Simulation summary

Formula; Symmetry; Method; Result
Ag2AlBSe4; I-4; r2SCAN; "conventional cell volume 349.0 Å³; number of formula units Z 2; volume per atom 21.81 Å³"
Pd2Te2SeS; P3m1, No. 156; rVV10; "cell volume 135.3 Å³; number of formula units Z 1"
BeMg3Te4; Cm; SevenNet-l3i5 (machine-learned potential); unit-cell volume (Z = 2) 504.3 Å³
PdAl; P213; r2SCAN+rVV10; "cell volume V 114.2 Å³; number of formula units Z 4; volume per atom 14.27 Å³"
MgCdSe2; R3m, No. 160; SevenNet-0+D3(BJ) (machine-learned potential); "unit cell volume (hexagonal axes, 12 atoms) 327.2 Å³; volume per atom 27.26 Å³"
YGaN2; P3121, No. 152; PET-OMAD-S (machine-learned potential); "volume of the unit cell (12 atoms) 163.2 Å³; volume per atom 13.60 Å³"
Cu14Ni2Te15; Pm, No. 6; r2SCAN; "cell volume 754.5 Å³; number of atoms in the cell 31"
Hg2Ge2PAs3; C2; PET-OMat-S (machine-learned potential); "volume of the unit cell 823.9 Å³; number of formula units Z 4"